Simulation summary

| crystal | symmetry | functional | result |
|---|---|---|---|
| ZnSrSi₂ | Pnma | r²SCAN | plasma frequency 1.57 eV; rms Fermi velocity 4.02 ×10⁵ m/s; resistivity times mean free path 91.9 ×10⁻¹⁶ Ω m²; lowest plasma frequency 1.05 eV; highest plasma frequency 2.25 eV; resistivity times mean free path along best axis 51.7 ×10⁻¹⁶ Ω m² |
| PtRh₂Sr₆ | P3̄1m | r²SCAN | plasma frequency 2.63 eV; rms Fermi velocity 4.69 ×10⁵ m/s; resistivity times mean free path 34.0 ×10⁻¹⁶ Ω m²; lowest plasma frequency 2.34 eV; highest plasma frequency 3.14 eV; resistivity times mean free path along best axis 25.3 ×10⁻¹⁶ Ω m² |
| Al₂Pt₃NiY₂ | P3m1 | r²SCAN | plasma frequency 4.55 eV; rms Fermi velocity 5.29 ×10⁵ m/s; resistivity times mean free path 14.0 ×10⁻¹⁶ Ω m²; lowest plasma frequency 3.68 eV; highest plasma frequency 4.93 eV; resistivity times mean free path along best axis 12.2 ×10⁻¹⁶ Ω m² |
| Co₂Ba₂P₂N | C2/m | r²SCAN | plasma frequency 1.88 eV; rms Fermi velocity 3.81 ×10⁵ m/s; resistivity times mean free path 54.6 ×10⁻¹⁶ Ω m²; lowest plasma frequency 0.82 eV; highest plasma frequency 2.74 eV; resistivity times mean free path along best axis 25.2 ×10⁻¹⁶ Ω m² |
| ZrHf₃BN₃ | Pm3̄m | r²SCAN | plasma frequency 5.66 eV; rms Fermi velocity 7.50 ×10⁵ m/s; resistivity times mean free path 12.1 ×10⁻¹⁶ Ω m² |
| GaPtMgSc | F4̄3m | r²SCAN | plasma frequency 6.07 eV; rms Fermi velocity 7.38 ×10⁵ m/s; resistivity times mean free path 10.3 ×10⁻¹⁶ Ω m² |
| Ni₁₄CoTa | Amm2 | r²SCAN | plasma frequency 3.37 eV; rms Fermi velocity 2.01 ×10⁵ m/s; resistivity times mean free path 11.0 ×10⁻¹⁶ Ω m²; lowest plasma frequency 2.84 eV; highest plasma frequency 3.66 eV; resistivity times mean free path along best axis 9.27 ×10⁻¹⁶ Ω m² |
| CuCa₃Sr | Pm3̄m | r²SCAN | plasma frequency 3.18 eV; rms Fermi velocity 5.29 ×10⁵ m/s; resistivity times mean free path 27.8 ×10⁻¹⁶ Ω m²; spin polarisation of current 28 % |
| Pt₃Rh | P4/mmm | r²SCAN | plasma frequency 7.34 eV; rms Fermi velocity 5.08 ×10⁵ m/s; resistivity times mean free path 5.40 ×10⁻¹⁶ Ω m²; lowest plasma frequency 6.75 eV; highest plasma frequency 7.61 eV; resistivity times mean free path along best axis 4.99 ×10⁻¹⁶ Ω m² |
| BiIn₂Zn | P4/mmm | r²SCAN+rVV10 | plasma frequency 8.69 eV; rms Fermi velocity 14.3 ×10⁵ m/s; resistivity times mean free path 9.82 ×10⁻¹⁶ Ω m²; lowest plasma frequency 7.33 eV; highest plasma frequency 9.29 eV; resistivity times mean free path along best axis 8.61 ×10⁻¹⁶ Ω m² |
| Ca8MgRh2 | C2/m | r²SCAN | plasma frequency 2.66 eV; rms Fermi velocity 3.68 ×10⁵ m/s; resistivity times mean free path 27.2 ×10⁻¹⁶ Ω m²; lowest plasma frequency 2.52 eV; highest plasma frequency 2.87 eV; resistivity times mean free path along best axis 22.8 ×10⁻¹⁶ Ω m² |
| In₂Au₂CuMgY₃ | Amm2 | r²SCAN | plasma frequency 3.69 eV; rms Fermi velocity 4.64 ×10⁵ m/s; resistivity times mean free path 18.9 ×10⁻¹⁶ Ω m²; lowest plasma frequency 2.39 eV; highest plasma frequency 5.35 eV; resistivity times mean free path along best axis 9.33 ×10⁻¹⁶ Ω m² |